ZrNi₉Si₄ [I4/mcm, No. 140]; DFT-r2SCAN; conventional cell volume 655.8 Å³; number of atoms in the cell 56; volume per atom 11.71 Å³
YZrSbO₆ [P-31m, No. 162]; DFT-HSE06; unit-cell volume (Z = 2) 242.1 Å³
MoBr2Cl [Pmmn]; r2SCAN+U+rVV10; conventional cell volume 457.0 Å³; number of formula units Z 4
BaMgF₄ [Cmc2₁, No. 36]; vdW-DF-cx; unit cell volume (24 atoms) 350.9 Å³; volume per atom 14.62 Å³
Au7AgCoSn3 [Imm2]; PET-OMat-S (machine-learned potential); volume of the unit cell (24 atoms) 451.1 Å³
Sc₂GeS [P6₃/mmc, No. 194]; DFT (LDA); cell volume V (Z = 2) 146.3 Å³; volume per atom 18.29 Å³
Fe2Co3Ni3 [P4mm]; DFT-PBEsol; conventional cell volume (8 atoms) 84.61 Å³
Zr₅S₄ [I4/m, No. 87]; PET-OMat-S (machine-learned potential); unit cell volume (18 atoms) 367.2 Å³